Stillinger-Weber (force field) gives ordered Cd$_{0.25}$Hg$_{0.75}$S [P-43m, #215] a formation energy referenced to the F-43m phases of HgS and CdS of 0.033 meV atom⁻¹.